Calculated properties

Within HSE, La_Ca in calcium metavanadate (No. 12) is found to have a transition level above valence band (+1/0) of 3.66 eV and a transition level below conduction band (+1/0) of 0.85 eV. Within r²SCAN, BaCa6Mg (R-3m) is found to have an elastic constant (C11) of 34.0 GPa, an elastic constant (C12) of 9.3 GPa, an elastic constant (C13) of 5.4 GPa, an elastic constant (C33) of 34.3 GPa, an elastic constant (C44) of 3.7 GPa and an elastic constant (C14) of -5.1 GPa. Within PET-OMAD-S (machine-learned potential), TiMoSi2 (No. 25) (remark: without LO-TO splitting) is found to have a highest zone-center phonon of 446 cm⁻¹. B6C (No. 166) was studied in PBEsol+D3 (remark: doubtful: the average over energy may be far from the value at the Fermi level itself, and can even change the other way), where its density of states within about 0.4 eV of the Fermi level equals 0.159 states/eV per atom. In_Mo in In2MoO6 (No. 136) was studied in DD-RSH-CAM, where its transition level above valence band (-2/-3) equals 2.29 eV and its transition level below conduction band (-2/-3) equals 0.82 eV. Within PBEsol+DMFT, Br substituting for Te in CoTe (P4/nmm) (1 in 16) is found to have a largest lasting moment of a d shell in the paramagnet of 0.463 μB and a largest instantaneous moment of a d shell of 1.489 μB. Experiment gives WB (I41/amd) a linear thermal expansion coefficient of 6.9 10⁻⁶/K (ceramic). CrB-type tungsten monoboride was studied in r²SCAN, where its mean linear thermal expansion (100 K) equals 2.8 ppm/K, its mean linear thermal expansion (200 K) equals 4.5 ppm/K, its mean linear thermal expansion (300 K) equals 5.6 ppm/K, its mean linear thermal expansion (400 K) equals 6.2 ppm/K, its mean linear thermal expansion (500 K) equals 6.5 ppm/K and its mean linear thermal expansion (700 K) equals 6.9 ppm/K. Within r²SCAN, the (331) surface of ThScCu4 (F-43m) is found to have a surface energy of 1.41 J/m². Within r2SCAN+U, MnAs2O4 (No. 135) (300 K) is found to have a frequency below which heat is carried in 100 nm grains (50%) of 61 cm-1 and a frequency below which heat is carried in 100 nm grains (90%) of 283 cm-1. a VH2(111) contact on Cu2SiSe3(010) was studied in r2SCAN+rVV10 with HSE06 band edges (remark: this method failed a lab check: a barrier's change between two metals on one substrate), where its electron barrier equals 0.557 eV and its hole barrier equals 0.856 eV. Within GGA-PBEsol, Mg3ZnV2O8 (No. 166) (uniaxial strain ∥ [0001]: +1.2%) is found to have a magnetic moment of 0.14 μB per atom. Be on Ga's site next to N on O's site in beta-Ga2O3 (C2/m) was studied in HSE (remark: Be_Ga–N_O(+1) is lower with its parts further apart), where its transition level above valence band (+1/-1) equals 2.09 eV and its transition level below conduction band (+1/-1) equals 2.10 eV. Within r2SCAN+U, AgNi2TeO6 (P1) is found to have a mean Bader basin volume (Ag) of 14.7 Å³, a mean Bader basin volume (Ni) of 9.0 Å³, a mean Bader basin volume (Te) of 8.9 Å³ and a mean Bader basin volume (O) of 11.9 Å³. NbIrCuAl (P-43m) was studied in r²SCAN, where its formation energy equals -0.46 eV per atom. Within HSE06+SOC, valence-band holes in NH4VO2(SO4)·3H2O (No. 4) (remark: The holes are so heavy that they may hop rather than move in bands, which the calculation assumes) is found to have a highest power factor over relaxation time (300 K) of 2.0 ×10¹⁰ W/(m K² s), a highest power factor over relaxation time (600 K) of 1.6 ×10¹⁰ W/(m K² s) and a highest power factor over relaxation time (900 K) of 1.8 ×10¹⁰ W/(m K² s). Y3Cu2B2N3 (No. 139) was studied in r²SCAN, where its computed band gap equals 0.00 eV. Within r²SCAN, Ni3Al5 (C2/m) is found to have a lattice constant a of 10.53 Å, a lattice constant b of 2.808 Å, a lattice constant c of 8.737 Å, a density of 4.995 g/cm³, a mean distance to the nearest neighbour of 2.461 Å and a β of the conventional cell of 126.8 °. Within r2SCAN+rVV10, K2ThBr2Cl4 (I4/mmm) is found to have a quadrupole coupling size (Th) of 1213 MHz, a highest NQR line (Th) of 364 MHz, a field gradient Vzz (Br) of 0.00 ×10²¹ V/m², a field gradient Vzz (Cl) of 0.69 ×10²¹ V/m², a field gradient's asymmetry (Cl) of 0.53 and a quadrupole coupling size (Cl) of 1.36 MHz. Within r²SCAN, Sc10Sn3Te3 (No. 189) is found to have a bulk modulus of 74 GPa. A (021)-oriented surface of NpSi (No. 63) (outermost layer Np, subsurface Si) was studied in r²SCAN, where its tensile surface stress averaged over directions equals 1.3 N/m. InPO (No. 12) was studied in r2SCAN+D3(BJ), where its mean distance from the O site to its 3 nearest neighbours equals 2.123 Å. BaNi2In8O15 (Cmc21) was studied in HSE, where its computed least direct gap equals 2.80 eV. Fe_Ag in K2Ag4S3 (No. 12) (atomic position 4i: 0.49, 0, 0.62) was studied in r2SCAN with HSE06 band edges (remark: further charges may be stable), where its unpaired electrons (charge +2) equals 5 and its unpaired electrons (charge +1) equals 4. Ba4Au2AsP (P2/m) (at 300 K) was studied in r2SCAN+rVV10, where its frequency below which heat is carried in 100 nm grains (50%) equals 34 cm-1 and its frequency below which heat is carried in 100 nm grains (90%) equals 81 cm-1.